{"compound": "orthorhombic Sr2InF7", "space_group": "No. 62", "method": "DFT-r2SCAN", "calculated direct gap E_g^dir [eV]": 5.73}
{"compound": "Mo2FeGaN", "space_group": "P4/mmm", "method": "DFT-r2SCAN", "N quadrupolar coupling magnitude [MHz]": 1.04, "frequency of the uppermost N NQR line [MHz]": 0.780}
{"compound": "tetragonal Mg2Rh4AlGe", "space_group": "No. 123", "method": "DFT-r2SCAN", "V_zz at the Rh nucleus [×10²¹ V/m²]": 1.05, "rhodium electric field gradient (EFG) asymmetry parameter": 0.90, "V_zz at the Al nucleus [×10²¹ V/m²]": -0.10, "aluminum electric field gradient (EFG) asymmetry parameter": 0.00, "Al quadrupolar coupling magnitude [MHz]": 0.357, "frequency of the uppermost Al NQR line [MHz]": 0.107}
{"compound": "tetragonal Co5Ge7", "space_group": "No. 107", "method": "DFT-r2SCAN", "Co 3d contribution to N(E_F) in states per eV per Co atom": 0.48, "Ge 4s contribution to N(E_F) in states per eV per Ge atom": 0.032, "Ge 4p contribution to N(E_F) in states per eV per Ge atom": 0.11}
{"compound": "ZnS", "space_group": "F-43m", "system": "As migration by the interstitial mechanism, zinc-blende, charge +1", "method": "DFT-r2SCAN", "3D migration barrier [eV]": 0.75}
{"compound": "tetragonal CuInGeSe4", "space_group": "No. 82", "method": "r2SCAN+SOC", "remark": "The undoped crystal's own electrons and holes change the coefficient by 10 μV/K or more up to 10¹⁸ per cm³ at 900 K, and the second set's often at heavier doping and lower temperature too. Those values hang on the gap, and on giving electrons and holes the same relaxation time. r2SCAN usually makes a gap too narrow. HSE06 gives these bands a gap of 1.64 eV", "undoped electrical conductivity over relaxation time along the a axis at 600 K [×10¹⁸ per Ω m s]": 0.00028, "undoped electrical conductivity over relaxation time along the a axis at 900 K [×10¹⁸ per Ω m s]": 0.015, "intrinsic σ/τ along c at 600 K [×10¹⁸ per Ω m s]": 0.00016, "intrinsic σ/τ along c at 900 K [×10¹⁸ per Ω m s]": 0.0086}
{"compound": "triclinic La2B4O9", "space_group": "No. 2", "system": "300 K", "method": "DFT-r2SCAN", "a-axis lattice thermal conductivity of a single 100 nm grain [W/(m·K)]": 3.9, "phonon thermal conductivity in the b direction inside one 100 nm grain [W/(m·K)]": 3.2, "intragrain lattice thermal conductivity along c for a grain size of 100 nm [W/(m·K)]": 3.5}
{"compound": "orthorhombic Ti3Cu3Ga2", "space_group": "No. 47", "method": "DFT-r2SCAN", "net spin moment [μ_B/atom]": 0.21}
{"compound": "orthorhombic BaMo2O5(SeO3)2", "space_group": "No. 36", "system": "conduction electrons", "method": "r2SCAN+SOC", "thermopower at 300 K for a doping level of 1e+18 cm⁻³ [μV/K]": -638, "thermopower at 300 K for a doping level of 1e+19 cm⁻³ [μV/K]": -440, "thermopower at 300 K for a doping level of 1e+20 cm⁻³ [μV/K]": -245, "thermopower at 300 K for a doping level of 1e+21 cm⁻³ [μV/K]": -74}
{"compound": "KCl (110) on top of ZrGeTe4 (010)", "method": "r2SCAN+rVV10", "work of separation [J/m^2]": 0.16, "shortest nearest-neighbor distance across the interface [Å]": 3.18, "interfacial dipole energy [eV]": -0.37}
{"compound": "monoclinic Sr2TiO(PO4)2", "space_group": "No. 9", "system": "Sr_i center, in the growth limit that most favours this defect", "method": "r2SCAN with HSE06 band edges", "remark": "further charges may be stable", "energy of formation for net charge +2 with the electron chemical potential at the VBM [eV]": -1.79, "energy of formation for net charge +1 with the electron chemical potential at the VBM [eV]": 1.37}
{"compound": "tetragonal Li6ZnO4", "space_group": "No. 137", "method": "DFT-r2SCAN", "heat of formation [eV/atom]": -1.94}
{"compound": "monoclinic BiGeTe3", "space_group": "No. 12", "system": "p-type transport", "method": "HSE06+SOC", "thermopower at 300 K for a doping level of 1e+18 cm⁻³ [μV/K]": 0, "thermopower at 300 K for a doping level of 1e+19 cm⁻³ [μV/K]": 36, "thermopower at 300 K for a doping level of 1e+20 cm⁻³ [μV/K]": 123, "thermopower at 300 K for a doping level of 1e+21 cm⁻³ [μV/K]": 30}
{"compound": "MnGaGe", "space_group": "P4/nmm", "method": "r2SCAN+rVV10", "net spin moment [μ_B/atom]": 0.97, "expt.": "saturation moment per atom 0.553 μB (Cu2Sb type)"}
{"compound": "cubic NbIrPb", "space_group": "No. 216", "method": "DFT-HSE06", "lowest q = 0 optical phonon frequency ν_opt (minus sign if imaginary) [cm⁻¹]": 162.7}
{"compound": "Ce8BiTh3O24", "space_group": "P3m1", "method": "DFT-r2SCAN", "heat of formation [eV/atom]": -3.58}